At the r2SCAN meta-GGA level, perovskite VYO₃ (No. 62) shows a cell volume of 224.4 Å³, a number of atoms in the cell of 20 and a volume per atom of 11.22 Å³.